{"formula": "tetragonal ordered InAs0.5P0.5", "sg": "P-4m2", "xc": "hybrid DFT (HSE06)", "cell volume (4 atoms) [Å³]": 108.2}
{"formula": "trigonal ordered SnS1.5Se0.5", "sg": "P3m1", "xc": "PET-OMat-S+D3(BJ) (machine-learned potential)", "unit cell volume (12 atoms) [Å³]": 281.7}
{"formula": "monoclinic cesium mercury sulfide Cs2Hg2S3", "sg": "C2/m", "xc": "DFT (r2SCAN)", "unit cell volume (Z = 2) [Å³]": 453.2}
{"formula": "alpha-lithium metaaluminate", "xc": "vdW-DF-C09", "volume of the unit cell (hexagonal axes) [Å³]": 98.72, "number of formula units Z": 3, "volume per atom [Å³]": 8.227}
{"formula": "chalcopyrite copper indium selenide", "sg": "I-42d", "xc": "PET-OMat-S+D3(BJ) (machine-learned potential)", "volume of the unit cell [Å³]": 389.4, "number of formula units Z": 4, "volume per atom [Å³]": 24.34}
{"formula": "monoclinic In5AlP4As2", "sg": "Cm", "xc": "DFT (PBEsol)", "volume of the unit cell (Z = 2) [Å³]": 609.3}
{"formula": "hexagonal barium aluminum nitride Ba3AlN3", "sg": "P63/m", "xc": "hybrid DFT (HSE06)", "unit-cell volume (Z = 2) [Å³]": 331.8, "volume per atom [Å³]": 23.70}
{"formula": "rhombohedral titanium aluminum carbide TiAlC2", "sg": "R-3m", "xc": "PET-OMAD-S (machine-learned potential)", "cell volume (hexagonal axes, 12 atoms) [Å³]": 117.3}
{"formula": "YHfNO2", "sg": "I212121", "xc": "DFT (r2SCAN)", "volume of the conventional unit cell (Z = 4) [Å³]": 259.5}
{"formula": "fcc palladium", "xc": "DFT (LDA)", "cell volume [Å³]": 56.28, "number of atoms in the cell": 4}
{"formula": "trigonal lanthanum neodymium oxide LaNdO3", "sg": "P3m1", "xc": "DFT (PBEsol)", "volume of the unit cell [Å³]": 76.49, "number of formula units Z": 1}
{"formula": "monoclinic magnesium metaphosphate", "sg": "C2/m", "xc": "SevenNet-l3i5 (machine-learned potential)", "volume of the unit cell [Å³]": 216.2, "number of atoms in the cell": 18}